Crystal & Symmetry & Functional & Electronic density of states near the Fermi level (within about 0.2 eV) [states/eV per atom] \\
\hline
Ru4Ag3 & #166 & revTPSS & 0.984 \\